Computed values

silver zinc tin sulfide in I-42m, bands: hse06, direction: fastest, kelvin: 300, field: 100, length: 50 by ensemble Monte Carlo (on r2SCAN's valleys corrected by HSE06) -> electron peak velocity v_peak 1.69 10⁷ cm/s, applied field needed to bring electrons to 90% of their highest drift velocity 30 kV/cm, field E_peak of maximum electron drift velocity 43 kV/cm, percentage fall in electron velocity from its maximum on doubling the field 24 %, electron drift velocity at 100 kV/cm 1.17 10⁷ cm/s, average energy per electron in an electric field of 100 kV/cm 0.523 eV
NaYCd2Te4 in P-3m1, bands: hse06, direction: fastest, kelvin: 300, field: 100, length: 50 by ensemble Monte Carlo (on r2SCAN's valleys corrected by HSE06) -> electron peak velocity v_peak 0.63 10⁷ cm/s, applied field needed to bring electrons to 90% of their highest drift velocity 88 kV/cm, electron drift velocity at 100 kV/cm 0.61 10⁷ cm/s, average energy per electron in an electric field of 100 kV/cm 0.153 eV, average electron transit velocity for the first 50 nm traveled in a 100 kV/cm field 0.62 10⁷ cm/s, μe along the field (Monte Carlo) 76 cm²/(V s)
Li2GeSe3 in Imm2, bands: hse06, direction: fastest, kelvin: 300, field: 100, length: 50 by ensemble Monte Carlo (on r2SCAN's valleys corrected by HSE06) (remark: with couplings borrowed from higher states, still rising where the simulation ends) -> electron peak velocity v_peak 1.44 10⁷ cm/s
wurtz-stannite Cu2MgSiS4, bands: hse06, direction: fastest, kelvin: 300, field: 100, length: 50, height: 0.4 by ensemble Monte Carlo (on r2SCAN's valleys corrected by HSE06, with an input set by hand) (remark: with an input chosen by hand) -> electron peak velocity v_peak 1.47 10⁷ cm/s, applied field needed to bring electrons to 90% of their highest drift velocity 45 kV/cm, field E_peak of maximum electron drift velocity 64 kV/cm, percentage fall in electron velocity from its maximum on doubling the field 29 %, electron drift velocity at 100 kV/cm 1.23 10⁷ cm/s, average energy per electron in an electric field of 100 kV/cm 0.298 eV